Simulation summary

SevenNet-0 (machine-learned potential) predicts that ordered Hg0.4Mg0.6Se [R3m, rhombohedral] (remark: without LO-TO splitting) has a top optical phonon of 276 cm-1.

r2SCAN meta-GGA predicts that TiCu3Te2S2 [Cmm2, orthorhombic] has a resistivity times mean free path along worst axis of 106 ×10⁻¹⁶ Ω m².

r2SCAN meta-GGA predicts that ZnCu2Ca5 [I4/mcm, tetragonal] has a unscreened plasma energy of free electrons of 3.23 eV, a least unscreened plasma energy over polarisations of 2.96 eV, a lowest plasmon of 10.21 eV, a plasmonic quality −ε1/ε2 at 633 nm of 1.3, a sunlight absorbed by an opaque piece of 28 % and a daylight through a 10 nm film of 47 %.

r2SCAN meta-GGA gives Ga2AuCs [Cmcm, orthorhombic] an interband ε2 (3 eV) of 11 and an interband ε2 (5 eV) of 3.8.

r2SCAN+rVV10 predicts that LiCs2SbCl6 [Fm-3m, cubic] has a bulk modulus of 26 GPa.

r2SCAN+rVV10 gives GaLiBr3 [P21/m, monoclinic] an elastic constant (C11) of 34.3 GPa, an elastic constant (C12) of 11.2 GPa, an elastic constant (C13) of 9.0 GPa, an elastic constant (C22) of 32.7 GPa, an elastic constant (C23) of 11.9 GPa and an elastic constant (C33) of 32.5 GPa.

r2SCAN meta-GGA predicts that GaPdLu [Pnma, orthorhombic] has a field gradient Vzz (Lu) of 4.92 ×10²¹ V/m², a field gradient's asymmetry (Lu) of 0.71, a quadrupole coupling size (Lu) of 415 MHz, a highest NQR line (Lu) of 84.2 MHz, a field gradient Vzz (Pd) of 11.0 ×10²¹ V/m² and a field gradient's asymmetry (Pd) of 0.32.

DD-RSH-CAM gives a N_O center in SnBiSbO6 [P-31c, trigonal] (remark: further charges may be stable) a transition level above valence band (0/-1) of 1.93 eV and a transition level below conduction band (0/-1) of 2.28 eV.

HSE06 hybrid DFT gives CoIrMnGe [F-43m, cubic] a computed band gap of 0.00 eV.

r2SCAN+rVV10 gives Bi2O2ICl [Pmma, orthorhombic] (temperature: 300) a lattice thermal conductivity along c at 300 K by the Boltzmann equation in r2SCAN of 0.41 W/(m K).

r2SCAN+rVV10 predicts that B3ON2H [Cm, monoclinic] has a density of 1.93 g/cm³, an energy above competing phases of 68 meV/atom and a cohesive energy of 6.18 eV/atom.

r2SCAN + SOC predicts that Bi2TeS2 [R3m, rhombohedral] (remark: The undoped crystal's own electrons and holes change the coefficient by 10 μV/K or more up to 10¹⁸ per cm³ at 300 K, up to 10¹⁹ at 600 K and up to 10²⁰ at 900 K, and the second set's often at heavier doping and lower temperature too. Those values, of which some even have their sign reversed, hang on the gap, and on giving electrons and holes the same relaxation time. r2SCAN usually makes a gap too narrow. HSE06 gives these bands a gap of 0.31 eV) has a undoped conductivity over relaxation time (300 K) of 0.020 ×10¹⁸ per Ω m s, a undoped conductivity over relaxation time (600 K) of 0.42 ×10¹⁸ per Ω m s and a undoped conductivity over relaxation time (900 K) of 1.5 ×10¹⁸ per Ω m s.

r2SCAN+U+rVV10 gives MnPbNa2Cl6 [R3, rhombohedral] a band centre from the valence band top (filled shells, Cl 3p) of -2.09 eV.

HSE06 hybrid DFT gives SbSO [I4/mmm, tetragonal] (at the lattice parameters of BiSO) a computed band gap of 0.48 eV.

r2SCAN meta-GGA gives Sc2InAlN4 [R-3m] (+1.5% biaxial strain in the (0001) plane, other dimensions held) a mean distance to the nearest neighbour of 2.223 Å, a shortest distance from N to its first shell of neighbours of 2.165 Å and a longest distance from N to its first shell of neighbours of 2.312 Å.

r2SCAN meta-GGA gives AuNi4Nb [F-43m, cubic] a mean Bader charge (Nb) of 1.46 e, a mean Bader charge (Ni) of -0.20 e and a mean Bader charge (Au) of -0.66 e.

rev-vdW-DF2 predicts that GaBNAs [P-6m2, hexagonal] has a bulk modulus of 68 GPa.

r2SCAN+rVV10 gives the 121Sb Mössbauer spectrum of SbAsSe3 [Pnma] an isomer shift against InSb (Sb) of -5.79 mm/s, a quadrupole coupling (Sb) of 7.81 mm/s, a field gradient Vzz (Sb) of -17.8 ×10²¹ V/m² and a field gradient's asymmetry (Sb) of 0.19.

r2SCAN+rVV10 predicts that SnInSr2Se5 [Cmc21, orthorhombic] has a mean Bader charge (Sr) of 1.53 e, a mean Bader charge (In) of 1.10 e, a mean Bader charge (Sn) of 1.07 e and a mean Bader charge (Se) of -1.05 e.

rSCAN predicts that PbCaTe2 [R-3m, rhombohedral] has a hole mass (harmonic mean over directions) of 0.280 m_e.

r2SCAN meta-GGA predicts that Li3InB2O6 [P21/c, monoclinic] has a mean electron mass of 0.63 m_e.

r2SCAN+rVV10 predicts that Y3Te2Se2 [C2/m, monoclinic] has an energy of formation of -1.93 eV/atom.

DFT (PBEsol) gives AgCo7 [P-6m2, hexagonal] (+1.2% [11-20] uniaxial strain) a volume of 11.2 Å³/atom.

HSE06 hybrid DFT gives RhCa3O6 [R-3, rhombohedral] a computed least direct gap of 1.70 eV.

WC predicts that a V_Sc^{0} center (site 2 of 6) in Sc3MgN [P1, triclinic] (30-atom supercell, elemental reference states) (remark: doubtful: it includes the strain energy of another functional's geometry) has a defect formation energy of 3.41 eV.

an optimally tuned hybrid with spin-orbit coupling predicts that Al32AsP31 [P-43m, cubic] has a computed band gap of 2.55 eV.

r2SCAN with HSE06 band edges gives a Bi_Pb center in orthorhombic lead zirconate (4h position, fractional coordinates 0.19, 0.12, 0.5) a zero phonon line (hole capture at charge -3) of 3.22 eV, a relaxation energy (hole capture at charge -3) of 0.79 eV, a mean phonon energy (hole capture at charge -3) of 45 meV, a lower bound on the Huang Rhys factor (hole capture at charge -3) of 17.6, a classical barrier to nonradiative capture (hole capture at charge -3) of 1.86 eV and an emission peak if radiative (hole capture at charge -3) of 2.42 eV.

r2SCAN meta-GGA gives RhTi3 [Pm-3n, cubic] an electrons per atom (filled shells, Ti 3d) of 2.9, a band centre from the Fermi level (filled shells, Ti 3d) of -1.31 eV, an electrons per atom (filled shells, Rh 4d) of 8.3 and a band centre from the Fermi level (filled shells, Rh 4d) of -2.92 eV.

r2SCAN meta-GGA gives Nb8BaO14(100) [Pbam, orthorhombic] (terminated by 3 O over O) a tensile surface stress averaged over directions of -3.0 N/m.

r2SCAN meta-GGA predicts that a neutral Si vacancy in Nb5Si3B [P63/mcm] (Si-rich) has a unrelaxed formation energy of 3.63 eV.

r2SCAN meta-GGA gives akimotoite (MgSiO3) [R-3] an energy of formation of -2.96 eV/atom. In experiments on MgSiO3 (R-3), the formation enthalpy is -1490 kJ/mol (ilmenite, 298 K).

r2SCAN with HSE06 band edges gives O vacancy in Sc2(SeO3)3 [P63/m] (site 12i at 0.17 0.75 0.58) (remark: further charges may be stable) a unpaired electrons (charge +2) of 0.00, a unpaired electrons (charge +1) of 1 and a unpaired electrons (charge 0) of 0.00.